Simulation summary

Q: What does PBEsol give for SiSn (Fmmm)?
A: The unit cell volume (16 atoms) is 450.3 Å³.

Task: estimate the r2SCAN result for Ga2RhNiCo2Mn2 (P-4m2).
Answer: conventional cell volume (8 atoms) 98.16 Å³ and volume per atom 12.27 Å³

Q: What does r2SCAN give for Ag5Sn (R32)?
A: The unit cell volume (hexagonal axes, 18 atoms) is 328.5 Å³.

Task: estimate the PET-OMat-S (machine-learned potential) result for Pt2NCl (P-4m2).
Answer: unit cell volume (Z = 1) 63.07 Å³ and volume per atom 15.77 Å³

Task: estimate the r2SCAN-L result for GaTlAg2SSe3 (P1).
Answer: volume of the unit cell (Z = 1) 210.7 Å³ and volume per atom 26.34 Å³

Q: What does HSE06 give for NbBiRa2O6 (Cm)?
A: The volume of the conventional unit cell (40 atoms) is 668.0 Å³ and the volume per atom is 16.70 Å³.

Q: What does r2SCAN+D3(BJ)-ATM+SOC give for Zn2CdBeTe4 (R3m)?
A: The unit cell volume (hexagonal axes) is 678.3 Å³ and the number of formula units Z is 3.

Q: What does PET-OMat-S (machine-learned potential) give for BaK2GeO4 (I-4)?
A: The unit cell volume is 336.7 Å³ and the number of formula units Z is 2.

Q: What does r2SCAN give for ZrSBr (F-43m)?
A: The unit cell volume (48 atoms) is 1236 Å³.

Q: What does HSE06 give for CoPt4 (I4/m)?
A: The volume of the conventional unit cell (Z = 2) is 148.4 Å³.

Task: estimate the optB88-vdW result for SnPbSr2O6 (C2/m).
Answer: cell volume 296.2 Å³, number of atoms in the cell 20 and volume per atom 14.81 Å³

Q: What does PBEsol give for Zr2TiHfO2 (P1)?
A: The volume of the unit cell is 175.4 Å³ and the number of formula units Z is 2.